Simulation summary

S vacancy in NbS3-I (P-1) was studied in the study of a defect in HSE06 (with r²SCAN+rVV10's lattice and size correction), where its HSE06 energy separation between the deepest sulfur vacancy level and the nearer band edge equals 0.22 eV and its donor level below the CBM (HSE06) equals 0.91 eV.